[DFT-PBEsol] ZrIn2Al [I4/mmm]: ρ_0λ averaged over transport directions = 17.36 10⁻¹⁶ Ω m², ab-plane ρ × λ = 17.12 10⁻¹⁶ Ω m², product of resistivity and electron mean free path along the c direction = 17.86 10⁻¹⁶ Ω m², VRH Poisson's ratio = 0.220, aggregate compressional wave velocity V_P = 5.040 km/s, polycrystalline transverse sound velocity = 3.020 km/s
[BEEF-vdW] Sr-Cu compound SrCu2 [No. 191]: ρ_0λ averaged over transport directions = 15.50 10⁻¹⁶ Ω m², ab-plane ρ × λ = 13.68 10⁻¹⁶ Ω m², product of resistivity and electron mean free path along the c direction = 21.13 10⁻¹⁶ Ω m², VRH Poisson's ratio = 0.279, aggregate compressional wave velocity V_P = 3.651 km/s, polycrystalline transverse sound velocity = 2.023 km/s
[DFT-PBEsol] Au-Ni-In compound Au2NiIn [No. 139], lattice parameters set to Au2AgIn values: ρ_0λ averaged over transport directions = 8.307 10⁻¹⁶ Ω m², ab-plane ρ × λ = 8.720 10⁻¹⁶ Ω m², product of resistivity and electron mean free path along the c direction = 7.588 10⁻¹⁶ Ω m²